Computed values

| crystal | symmetry | system | method | result |
|---|---|---|---|---|
| YSb3O9 | Cmcm | - | r²SCAN | m$_{e}$* 0.38 m0 |
| SrGa2O4 | P21/c | interstitial Ga | DD-RSH-CAM | (1+/3+) thermodynamic transition level above the valence band edge 4.53 eV; (1+/3+) thermodynamic transition level below the conduction band edge 2.09 eV |
| K$_{2}$Cr$_{2}$TiTe$_{6}$ | C2/m, monoclinic | - | r2SCAN+rVV10 | tellurium 5s occupation number per atom 1.8; centre of gravity of the occupied Te 5s states with respect to the Fermi energy -11.37 eV; tellurium 5p occupation number per atom 4.6; centre of gravity of the occupied Te 5p states with respect to the Fermi energy -2.96 eV |
| BaGe7P12 | R-3 | at 300 K | r²SCAN | size of cubic forces relative to harmonic forces in per cent for classical thermal motion 16; percent 4-phonon contribution to τ⁻¹ of heat-carrying phonons 10; coherence contribution to lattice thermal conductivity in percent 4 |